Calculated properties

Sr2Cu4AgSb3 (P-4m2)
functional: r2SCAN meta-GGA
free-carrier plasma frequency: 3.52 eV
r.m.s. Fermi speed: 6.43 ×10⁵ m/s
product of electrical resistivity ρ and carrier mean free path λ: 27.6 ×10⁻¹⁶ Ω m²
lowest Drude plasma frequency: 2.28 eV
maximum plasma energy ħω_p: 3.99 eV
product of resistivity and electron mean free path along the most favourable axis: 22.3 ×10⁻¹⁶ Ω m²

YAuS2 (R-3m)
functional: DFT (PBEsol)
formation energy per atom: -1.29 eV atom⁻¹

GdSc(BO3)2 (R-3)
functional: r2SCAN shifted to the HSE06 gap
photon energy at which the direct absorption coefficient reaches 1 μm⁻¹: 6.57 eV
calculated onset–gap separation (E_onset − E_gap): 0.14 eV
photon energy at which the direct absorption coefficient reaches 10 μm⁻¹: 7.32 eV
direct absorption coefficient at 589 nm: 0.00 per μm
ideal solar conversion efficiency of a 0.5 micron thick PV cell without phonon-assisted absorption: 0.0 %

YLuGe₂O₇ (C2)
functional: r2SCAN+D3(BJ)
remark: doubtful: the cells may differ in a second way, such as a distortion that only some of them made, so their differences needn't come from the stated change
total (electronic + ionic) dielectric constant: 10.3

BaAlF₅ (P2₁2₁2₁)
functional: r2SCAN meta-GGA
average Bader volume of Ba: 22.9 Å3
average Bader volume of Al: 3.0 Å3
average Bader volume of F: 13.6 Å3

sodalite-type Mg₄P₆N₁₂S, point defect C_N, in the growth regime where the defect forms most readily
functional: r2SCAN with HSE06 band edges
formation energy (charge +3, Fermi level at VBM): 1.77 eV
formation energy (charge +1, Fermi level at VBM): 1.51 eV
formation energy (charge 0, Fermi level at VBM): 2.39 eV
formation energy (charge -1, Fermi level at VBM): 5.07 eV

Ba₂AuIn₃ (Cm), -1.5% (001) biaxial strain
functional: CHGNet 0.3.0 (machine-learned potential)
lowest Γ-point phonon frequency excluding acoustic modes (imaginary reported as negative): 26.71 1/cm

LaPtBN (P4/nmm)
functional: HSE06 hybrid DFT
electronic density of states near the Fermi level (within about 0.2 eV): 0.231 states/eV per atom

SnGe2O4 (P42/mbc), at 300 K
functional: r2SCAN meta-GGA
cubic anharmonicity of the forces at classical thermal amplitudes as a percentage of the harmonic term: 16
4ph percentage of the scattering rate of heat-carrying modes: 5
percentage contribution of tunneling to thermal conductivity: 4

C8H11N5O3 (P-1)
functional: HSE06 hybrid DFT
calculated Eg^dir: 4.24 eV
calculated Eg^SOC: 4.22 eV

Na2BiNi2V3O12 (I41/acd), (100) surface
functional: r2SCAN+U
remark: may be polar
surface energy: 1.19 J m-2

BaCa₄Au₅ (P4/mmm)
functional: r2SCAN meta-GGA
Ca–Au nearest-neighbor distance: 3.09 angstrom
Ba–Au nearest-neighbor distance: 3.43 angstrom

V₃OF₇ (C222₁)
functional: HSE06 hybrid DFT
calculated Eg^dir: 2.72 eV

SrIrF₆ (P1̄)
functional: r2SCAN meta-GGA
m* of holes at 10° from the normal to (100): 13 mₑ
hole effective mass at 19° from the normal to the ab plane: 37 mₑ
effective mass of holes at 17° to the b-axis: 48 mₑ

MgMnSnF₆ (P312)
functional: r2SCAN+U shifted to the HSE06 gap
photon energy at which the direct absorption coefficient reaches 1 μm⁻¹: 5.18 eV
calculated onset–gap separation (E_onset − E_gap): 0.67 eV
photon energy at which the direct absorption coefficient reaches 10 μm⁻¹: 5.49 eV
direct absorption coefficient at 589 nm: 0.00 per μm
ideal solar conversion efficiency of a 0.5 micron thick PV cell without phonon-assisted absorption: 0.0 %

Y3FeAg, (010) film, about 8 Å thick (on the ordered crystal's own axes), with Au for the outermost Ag
functional: HSE06 hybrid DFT
magnetic moment per atom: 0.14 μB per atom